Mo6AlPt (space group Pm-3, no. 200)
functional: PET-OMAD-S (machine-learned potential)
unit-cell volume (Z = 1): 120.4 Å³

Li2Ni2H5 (space group P4/mmm)
functional: DFT (r2SCAN)
unit-cell volume: 61.11 Å³
number of atoms in the cell: 9

Sc5Cu4Al (space group P4/mmm, no. 123)
functional: PET-OMat-S (machine-learned potential)
unit-cell volume: 176.5 Å³
number of atoms in the cell: 10
volume per atom: 17.65 Å³

ScHf3Zr2 (space group P-62m, no. 189)
functional: DFT (r2SCAN)
unit-cell volume: 137.6 Å³
number of formula units Z: 1

IrOCl (space group P3m1, no. 156)
functional: rVV10
unit-cell volume (Z = 1): 44.85 Å³

In4B4P2Sb3As3 (space group Fmm2, no. 42)
functional: PET-OMAD-S (machine-learned potential)
unit-cell volume (Z = 4): 1367 Å³

vanadium monoxide (VO) (space group C2/m, no. 12)
functional: r2SCAN+U
unit-cell volume: 213.0 Å³
number of formula units Z: 10

GaAlSb2 (space group Cm, no. 8)
functional: SevenNet-0 (machine-learned potential)
unit-cell volume: 483.0 Å³
number of formula units Z: 4